DFT results

compound, space group, theory, remark, result
In2N4SiZn, "I-42m, no. 121", GGA-PBEsol, doubtful: it relaxed to a cell whose proportions differ from the given one's by over 8%, cell volume V (16 atoms) 203.1 Å³; volume per atom 12.69 Å³
Au3In, Pmmn, HSE, -, cell volume V 147.4 Å³; number of formula units Z 2; volume per atom 18.42 Å³
InS2Y, "R-3m, no. 166", r2SCAN+rVV10, -, "cell volume V (hexagonal axes, Z = 3) 303.6 Å³"
Ir3La2MgSi4, "P-4m2, no. 115", r²SCAN, -, cell volume V 184.0 Å³; number of atoms in the cell 10
AlCu7Pd2Sn2, "Imm2, no. 44", PET-OMat-S (machine-learned potential), -, cell volume V 343.0 Å³; number of formula units Z 2
GeSi, "Cm, no. 8", GFN1-xTB (tight binding), -, cell volume V 277.1 Å³; number of formula units Z 6
CsScO2, R-3m, GGA-PBEsol, -, "cell volume V (hexagonal axes, Z = 3) 188.2 Å³; volume per atom 15.68 Å³"
AuBr2K, "I-42m, no. 121", r2SCAN+rVV10, -, cell volume V (16 atoms) 497.3 Å³